r2SCAN meta-GGA run on Ta3W2Cr [Cmmm] finished: Ta 5d PDOS at EF (states/eV/Ta atom) = 0.47, W 5d PDOS at EF (states/eV/W atom) = 0.64, Cr 3d PDOS at EF (states/eV/Cr atom) = 1.06
r2SCAN+D3(BJ)-ATM run on InBiO4 [Cmmm], (100) surface, 10.2 Å film finished: E_surf = 1.72 J/m²
r2SCAN with HSE06's shift run on a-Ta0.61Ti0.39O2.305 (remark: a learned potential made the glass) finished: computed optical band gap (Tauc) = 4.297 eV, refractive index at 633 nm = 2.204
r2SCAN meta-GGA run on Ag2BiO3 [Pnn2] finished: shear modulus G = 13.0 GPa, Young's modulus E = 37.4 GPa, Poisson's ratio ν = 0.44, crystallographic density Dx = 8.60 g/cm^3, bulk modulus B = 105 GPa, Ranganathan–Ostoja-Starzewski anisotropy index = 5.7